{"compound": "PtAlTaO6", "space_group": "P42nm", "method": "r2SCAN meta-GGA", "remark": "signs depend on the cell's orientation", "e15 [C/m²]": 0.25, "e31 [C/m²]": 0.15, "e33 [C/m²]": -0.72}
{"compound": "PdGa", "space_group": "Pnma", "system": "no spin", "method": "r2SCAN meta-GGA", "density [g/cm3]": 9.34, "cohesive energy (E_coh) [eV per atom]": 4.03, "electronic DOS g(E_F) [per eV per atom]": 0.39}
{"compound": "ZrVPd6", "space_group": "P4/mmm", "method": "r2SCAN meta-GGA", "optical absorption per unit volume of a small spherical particle in water between 400 and 700 nm [μm²/μm³]": 8.3, "optical absorption per unit volume of a small spherical particle in water between 700 and 1350 nm [μm²/μm³]": 2.5}
{"compound": "MgTiNi2Sn2", "space_group": "R3m", "method": "r2SCAN meta-GGA", "real part of the dielectric function at 633 nm": 10, "optical dielectric constant (imaginary part, 633 nm)": 20}
{"compound": "β′-Mg9Si5", "system": "T/K = 600", "method": "r2SCAN meta-GGA", "κ_lat (a axis) [W m-1 K-1]": 1.5, "b-direction phonon thermal conductivity k_ph [W m-1 K-1]": 1.5, "κ_ph ∥ c [W m-1 K-1]": 1.5}
{"compound": "Fd-3m Si(110) on Ia-3 Y2O3(110)", "method": "r²SCAN+rVV10", "separation work [J/m2]": 1.99, "shortest nearest-neighbour distance across the interface [Å]": 1.68, "dipole-induced potential shift at the interface [eV]": 2.87}
{"compound": "Ni8As2P", "space_group": "C2/m", "system": "-0.8% biaxial strain in the (001) plane", "method": "MACE-MPA-0 (machine-learned potential)", "mean atomic volume [Å³ per atom]": 11.6}
{"compound": "amorphous Ta26.6Zr2.3O71.1", "method": "r²SCAN+rVV10", "remark": "a learned potential made the glass", "density [g/cm3]": 7.439, "Young's modulus (Y) [GPa]": 94.770, "average coordination number of the cations": 5.747, "avg. bond length [Å]": 1.971, "ΔE_form [eV per atom]": -3.066}
{"compound": "SrLaPt2In4", "space_group": "Amm2", "method": "r2SCAN meta-GGA", "EFG V_zz (Sr) [×10²¹ V/m²]": 6.49, "quadrupole asymmetry parameter for strontium": 0.82, "Sr quadrupolar coupling constant C_Q (absolute value) [MHz]": 47.9, "highest zero-field quadrupole resonance frequency of the Sr nuclei [MHz]": 7.52, "EFG V_zz (La) [×10²¹ V/m²]": 14.1, "quadrupole asymmetry parameter for lanthanum": 0.52}
{"compound": "ordered Na0.125Li2.875NbO4", "space_group": "Cm", "method": "HSE06 hybrid DFT", "mean atomic volume [Å³ per atom]": 9.4}
{"compound": "LaYNiPt", "space_group": "Amm2", "method": "r2SCAN meta-GGA", "remark": "metallic, and in good metals electrons carry most of the heat", "B/G": 3.41, "compressional wave velocity [km/s]": 3.60, "S-wave velocity V_S [km/s]": 1.65, "average sound velocity [km/s]": 1.86, "characteristic Debye temperature Θ [K]": 196, "minimum lattice contribution to the thermal conductivity [W m-1 K-1]": 0.48}
{"compound": "InS", "space_group": "I4/mmm", "system": "under 1.5 GPa pressure", "method": "r2SCAN meta-GGA", "unit cell dimension a [Å]": 3.954, "lattice parameter c [Å]": 11.20, "density [g/cm3]": 5.571, "mean nearest-neighbour distance [Å]": 2.520, "min. NN distance for In [Å]": 2.520, "measured": "InS (Pnnm) at ambient pressure: density = 5.18 g/cm³"}
{"compound": "TiV3B8", "space_group": "P6/mmm", "method": "r²SCAN, quasi-harmonic to first order", "mean linear thermal expansion coefficient at 300 K from r2SCAN [ppm/°C]": 5.6, "mean α_L (r²SCAN, 300–1000 K) [ppm/°C]": 7.78, "average Grüneisen parameter at 300 K (r2SCAN)": 1.47, "r2SCAN thermal pressure coefficient at 300 K [MPa/K]": 4.62}
{"compound": "CsInP2Se7", "space_group": "C2", "method": "r²SCAN+rVV10", "mean atomic volume [Å³ per atom]": 29.7}
{"compound": "Ca4RhAg3", "space_group": "R-3m", "system": "iron substitutional on rhodium, substituted fraction x = 1/4", "method": "r2SCAN meta-GGA", "remark": "doubtful", "total spin magnetic moment of the cell [μB]": 2.732}
{"compound": "α-quartz SiO2", "space_group": "P3221", "system": "C on Si's site next to interstitial F", "method": "PBE0", "remark": "some electrons of C_Si–F_i(-3) may be the host's own; C_Si–F_i(-3) may not be converged; C_Si–F_i can rearrange into a lower defect", "(-2/-3) triple acceptor level above the valence band [eV]": 7.93}
{"compound": "Mn2TiSi", "space_group": "P4/mmm", "method": "r²SCAN with spin–orbit coupling", "MAE density [MJ/m³]": 1.58, "E_MAE [meV per magnetic atom]": 0.25, "μ₀H_K [T]": 5.4, "magnetic hardness parameter √(K/(μ₀M_s²))": 1.92, "theoretical maximum energy product [kJ/m³]": 107, "spin magnetisation [T]": 0.74}
{"compound": "ZrNi4P2", "space_group": "P42/mnm", "method": "r2SCAN meta-GGA", "R(450 nm) [%]": 43, "R(550 nm) [%]": 43, "R(633 nm) [%]": 46, "R(650 nm) [%]": 49}
{"compound": "SrPr2Se4", "space_group": "I-42d", "method": "r²SCAN+rVV10", "remark": "4f levels left out", "E above hull [meV/atom]": 0.0, "density [g/cm3]": 6.15}
{"compound": "Sr7O(BO3)4", "space_group": "C2/c", "method": "r2SCAN meta-GGA", "mean atomic volume [Å³ per atom]": 13.7}
{"compound": "Ca3AgSn", "space_group": "Cmcm", "method": "r2SCAN meta-GGA", "spectral width of the hyperbolic regime [eV]": 0.00, "mean imaginary dielectric constant ε₂ due to interband transitions at wavelengths of 800 to 2500 nm": 30}
{"compound": "CaCuO2", "space_group": "P4/mmm", "method": "r2SCAN meta-GGA", "average on-site force constant of Ca [N/m]": 114, "average on-site force constant of Cu [N/m]": 240, "average on-site force constant of O [N/m]": 148}
{"compound": "SrRuF6", "space_group": "C2", "method": "r2SCAN meta-GGA", "elastic modulus c46 [GPa]": 6.3}
{"compound": "IrSiS", "space_group": "P21/c", "system": "holes", "method": "HSE06 with spin–orbit coupling", "S (600 K, doping 1e+18 cm⁻³) [μV K⁻¹]": 622, "S (600 K, doping 1e+19 cm⁻³) [μV K⁻¹]": 426, "S (600 K, doping 1e+20 cm⁻³) [μV K⁻¹]": 252, "S (600 K, doping 1e+21 cm⁻³) [μV K⁻¹]": 118}